| formula | symmetry | case | theory | remark | result |
|---|---|---|---|---|---|
| Ba4SrNb3O12 | Im-3m | - | DFT (r2SCAN) | - | cell volume per atom 15 Å³/atom |
| cubic TaNbCrFe | F-43m | - | DFT (r2SCAN) | - | magnetization M 0.0 Bohr magnetons per atom |
| hexagonal YZrB₄ | P6/mmm | 1 + 1 superlattice | DFT (r2SCAN) | - | DOS within ~0.4 eV of EF 0.225 states/eV per atom; intraband plasma frequency ωp (isotropic average) 5.262 eV; unscreened plasma energy in the basal plane 5.451 eV; c-axis unscreened plasma energy 4.862 eV; ρ × λ (directional average) 13.06 10⁻¹⁶ Ω m²; basal-plane ρλ 12.10 10⁻¹⁶ Ω m² |
| CdSb6S8I4 | P-1 | - | r2SCAN+rVV10 | - | C11 32.7 GPa; C12 11.3 GPa; C13 15.8 GPa; C22 45.5 GPa; C23 8.7 GPa; C33 41.7 GPa |
| monoclinic C₁₀H₈Br₄N₂Pt | Pc | - | hybrid DFT (HSE06) | - | calculated band gap Eg 3.0 eV |
| MnGa | P213 | on the lattice of MnSi | DFT (PBEsol) | - | softest optical mode frequency at q = 0 (negative if unstable) 112.2 cm⁻¹ |
| rhombohedral PtPdSi₂ | R3m | - | DFT (r2SCAN) | doubtful: it includes the strain energy of another functional's geometry | E − E(Fm-3m) -36.63 meV/atom |
| α-CrPO4-type SrCo₂Fe(PO₄)₃ | - | - | r2SCAN+U | - | electron effective mass m* 39.00 m0 |
| ZnInAlS4 | I-4 | - | r2SCAN shifted to the HSE06 gap | - | refractive index perpendicular to the c axis at 589 nm 2.36; real part of the refractive index for E ∥ c at 589 nm 2.35 |
| orthorhombic TlCaBrCl₂ | Cmcm | - | r2SCAN+rVV10 | - | cell volume per atom 29 Å³/atom |
| rhombohedral Mg₂Cr₃MoTe₈ | R-3m | - | r2SCAN+rVV10 | - | site magnetic moment (max.) 3.21 μB; net magnetization 0.36 T; energy gain of the FM state over the most stable alternative spin configuration 18 meV per magnetic atom |
| NiAl(110)/SrSnO₃(001) junction | - | - | r2SCAN+rVV10 | this method failed a lab check: work of separation | W_sep 1.97 J/m² |
| hexagonal PdPtAl | P6₃/mmc | - | DFT (r2SCAN) | - | interband imaginary permittivity ε″ at 0.5 eV 17; interband imaginary permittivity ε″ at 0.75 eV 33; interband imaginary permittivity ε″ at 1 eV 25; interband imaginary permittivity ε″ at 1.25 eV 25; interband imaginary permittivity ε″ at 1.5 eV 28; interband imaginary permittivity ε″ at 2 eV 20 |
| gamma-yttrium disilicate | P2₁/c | - | r2SCAN+U ΔSCF, scaled to measurement | - | estimated E_abs (Ce³⁺, lowest 4f→5d) 3.68 eV |
| rhombohedral KCoTe₂ | R3m | - | DFT (PBEsol) | - | formation energy from the elements -0.4 eV atom⁻¹ |
| tetragonal AgCu₂Br₄ | I-4 | - | DFT-LDA | - | DOS within ~0.2 eV of EF 0.958 states/eV per atom |
| monoclinic zinc metaarsenite (ZnAs₂O₄) | P2₁/c | interstitial Zn (Znᵢ) | r2SCAN+rVV10 with HSE06 band edges | further charges may be stable | (2+/0) level relative to the valence band maximum 2.76 eV; (2+/0) level's depth below the conduction band minimum 2.09 eV |
| tetragonal BaYTe₂F | P4/mmm | - | r2SCAN+rVV10 | - | cell volume per atom 31 Å³/atom |
| Co–Hf–B metallic glass (70 at.% Co, 16 at.% Hf and 14 at.% B) | - | - | DFT (r2SCAN) | a learned potential made the glass; this method failed its lab check | κL(300 K) 0.62 W/m-K |
| monoclinic V₅Al₂H₂ | C2/m | - | DFT (r2SCAN) | - | resistivity × MFP, worst axis 51.6 ×10⁻¹⁶ Ω m² |
| cubic LaNiBi | F-43m | at 600 K | DFT (r2SCAN) | - | frequency below which phonons contribute 50% of κL 63 cm⁻¹; frequency below which phonons contribute 90% of κL 90 cm⁻¹ |
| hexagonal Ti₄C₂PSe | P-6m2 | - | MACE-MPA-0 (machine-learned potential) | - | G_VRH 117.0 GPa; Hill-averaged Young's modulus 286.9 GPa; c11 313.8 GPa; c12 88.44 GPa; c13 116.9 GPa; c33 300.5 GPa |
| triclinic strontium magnesium tungstate (Sr₂MgWO₆) | P-1 | - | DFT (r2SCAN) | - | softest optical mode frequency at q = 0 (negative if unstable) 26.40 cm⁻¹ |
| orthorhombic YCuSnSeS₂ | Cmcm | - | r2SCAN with spin–orbit coupling | The undoped crystal's own electrons and holes change the coefficient by 10 μV/K or more up to 10¹⁸ per cm³ at 900 K, and the second set's often at heavier doping and lower temperature too. Those values hang on the gap, and on giving electrons and holes the same relaxation time. r2SCAN usually makes a gap too narrow | Seebeck coefficient at zero doping and T = 600 K -434 uV/K; Seebeck coefficient at zero doping and T = 900 K -308 uV/K |